We ran PBEsol on w-BN [P63mc] (-1.2% biaxial strain in the (10-10) plane) and found that its lattice constant c is 4.154 Å, its density is 3.579 g/cm³, its mean distance to the nearest neighbour is 1.548 Å, its shortest distance from B to its first shell of neighbours is 1.548 Å, its longest distance from B to its first shell of neighbours is 1.558 Å and its strain normal to the (10-10) plane is 0.257 %. Experimentally, unstrained BN (wurtzite (B4), P63mc) has a = 2.55, c = 4.215 Å (X-ray powder diffraction). Experimentally, unstrained BN (wurtzite, P63mc) has a density of 3.487 g/cm³. When hexagonal B$_{6}$LuTa$_{2}$ [P6/mmm] is calculated with r2SCAN, from the optical spectrum, the plasma energy of the free electrons is 5.89 eV.